Calculated properties

V<sub>2</sub>Rh<sub>3</sub>Ir<sub>3</sub> (Amm2, orthorhombic), (100) surface plane, VRhIr<sub>2</sub>-terminated, with VRh<sub>2</sub>Ir beneath by r2SCAN meta-GGA -> work function 5.3 eV
Ba4ZnGa (P4/mmm) by r2SCAN+rVV10 -> field gradient Vzz (Ga) -2.52 ×10²¹ V/m², field gradient's asymmetry (Ga) 0.00, quadrupole coupling size (Ga) 10.4 MHz, highest NQR line (Ga) 5.20 MHz